Computed values

rhombohedral TeY$_{2}$Zn [R$\bar{3}$m] | r2SCAN+rVV10 | L*: 64 | CIELAB a*: 9 | CIELAB b*: 0.00 | chroma in the CIE L*a*b* colour space: 9
monoclinic LaS$_{4}$ScY$_{2}$ [P2/m] | r2SCAN | L*: 79 | CIELAB a*: 8 | CIELAB b*: 34 | chroma in the CIE L*a*b* colour space: 35
monoclinic BiCu$_{2}$Se$_{3}$ [C2/m] | r2SCAN+rVV10 | L*: 68 | CIELAB a*: -1 | CIELAB b*: -3 | chroma in the CIE L*a*b* colour space: 3
orthorhombic AuBa [Pnma] | r2SCAN | L*: 73 | CIELAB a*: -1 | CIELAB b*: 25 | chroma in the CIE L*a*b* colour space: 25
tetragonal Ba$_{2}$In$_{3}$Pd$_{4}$Zn [P$\bar{4}$m2] | r2SCAN | L*: 83 | CIELAB a*: 1 | CIELAB b*: 16 | chroma in the CIE L*a*b* colour space: 16
tetragonal Al$_{2}$MgPd$_{2}$ [P4/mbm] | r2SCAN | L*: 79 | CIELAB a*: -1 | CIELAB b*: 0.00 | chroma in the CIE L*a*b* colour space: 1
rhombohedral Mg$_{2}$Pt$_{3}$Sn$_{2}$ [R3m] | r2SCAN | L*: 78 | CIELAB a*: 2 | CIELAB b*: 15 | chroma in the CIE L*a*b* colour space: 15
orthorhombic PtRh$_{3}$V$_{12}$ [Pmmm] | r2SCAN | L*: 86 | CIELAB a*: 0.00 | CIELAB b*: 5 | chroma in the CIE L*a*b* colour space: 5
orthorhombic LaPd$_{2}$Zn$_{5}$ [Immm] | r2SCAN | L*: 88 | CIELAB a*: 0.00 | CIELAB b*: 7 | chroma in the CIE L*a*b* colour space: 7
monoclinic AgAuTe$_{2}$ [C2/m] | r2SCAN+rVV10 | L*: 81 | CIELAB a*: -5 | CIELAB b*: 18 | chroma in the CIE L*a*b* colour space: 19
tetragonal Ga$_{4}$Pd$_{4}$Pt$_{5}$ [I4/m] | r2SCAN | L*: 81 | CIELAB a*: 0.00 | CIELAB b*: 5 | chroma in the CIE L*a*b* colour space: 5
monoclinic Al$_{2}$BPd$_{8}$ [C2/m] | r2SCAN | L*: 81 | CIELAB a*: -1 | CIELAB b*: 3 | chroma in the CIE L*a*b* colour space: 3
rhombohedral RhTeY$_{2}$ [R3m] | r2SCAN+rVV10 | L*: 68 | CIELAB a*: 1 | CIELAB b*: -5 | chroma in the CIE L*a*b* colour space: 5
hexagonal AgCa$_{3}$Ga$_{3}$Si$_{2}$ [P$\bar{6}$2m] | r2SCAN | L*: 83 | CIELAB a*: -3 | CIELAB b*: 4 | chroma in the CIE L*a*b* colour space: 5
tetragonal CaSb$_{2}$Sn [I4/mcm] | r2SCAN+rVV10 | L*: 78 | CIELAB a*: -1 | CIELAB b*: 0.00 | chroma in the CIE L*a*b* colour space: 1
monoclinic Au$_{2}$Be$_{2}$Cu$_{3}$ [C2/m] | r2SCAN | L*: 87 | CIELAB a*: 1 | CIELAB b*: 11 | chroma in the CIE L*a*b* colour space: 11
monoclinic IrSi$_{2}$Zr$_{2}$ [C2/m] | r2SCAN | L*: 75 | CIELAB a*: 2 | CIELAB b*: 1 | chroma in the CIE L*a*b* colour space: 2
Mg8Ga2Sn [C2/m] | r2SCAN | L*: 89 | CIELAB a*: -1 | CIELAB b*: -2 | chroma in the CIE L*a*b* colour space: 2
orthorhombic In$_{4}$LaRu [Pmma] | r2SCAN | L*: 78 | CIELAB a*: 2 | CIELAB b*: 2 | chroma in the CIE L*a*b* colour space: 3
cubic GeInNi [F$\bar{4}$3m] | r2SCAN | L*: 81 | CIELAB a*: -8 | CIELAB b*: -9 | chroma in the CIE L*a*b* colour space: 12
AgSn2Te4 [R-3m] | r2SCAN+rVV10 | L*: 69 | CIELAB a*: 5 | CIELAB b*: -5 | chroma in the CIE L*a*b* colour space: 8
Sr2Cu5Ge3 [Ibam] | r2SCAN | L*: 80 | CIELAB a*: 2 | CIELAB b*: 11 | chroma in the CIE L*a*b* colour space: 11
Pt2PdIn [I-4m2] | r2SCAN | L*: 81 | CIELAB a*: -1 | CIELAB b*: 2 | chroma in the CIE L*a*b* colour space: 2
tetragonal As$_{2}$CuSc [I4/mmm] | r2SCAN | L*: 78 | CIELAB a*: -1 | CIELAB b*: 2 | chroma in the CIE L*a*b* colour space: 3
Na2CdPb [F-43m] | r2SCAN | L*: 86 | CIELAB a*: -8 | CIELAB b*: 2 | chroma in the CIE L*a*b* colour space: 8
orthorhombic BaCu$_{4}$Si$_{2}$ [Cmmm] | r2SCAN | L*: 76 | CIELAB a*: -3 | CIELAB b*: 2 | chroma in the CIE L*a*b* colour space: 4
orthorhombic Al$_{6}$PtZn$_{2}$ [Immm] | r2SCAN | L*: 75 | CIELAB a*: -2 | CIELAB b*: -15 | chroma in the CIE L*a*b* colour space: 15
YPdCu2Ga4 [R-3m] | r2SCAN | L*: 78 | CIELAB a*: -1 | CIELAB b*: 1 | chroma in the CIE L*a*b* colour space: 1
Mg2RhSi [P63/mmc] | r2SCAN | L*: 79 | CIELAB a*: -4 | CIELAB b*: 0.00 | chroma in the CIE L*a*b* colour space: 4
monoclinic CuRh$_{2}$Zn [C2/m] | r2SCAN | L*: 85 | CIELAB a*: 0.00 | CIELAB b*: 6 | chroma in the CIE L*a*b* colour space: 6
Ba6ZnIn5 [Cmmm] | r2SCAN | L*: 85 | CIELAB a*: -2 | CIELAB b*: 4 | chroma in the CIE L*a*b* colour space: 4
CrRh [Pmma] | r2SCAN | L*: 82 | CIELAB a*: 3 | CIELAB b*: 0.00 | chroma in the CIE L*a*b* colour space: 3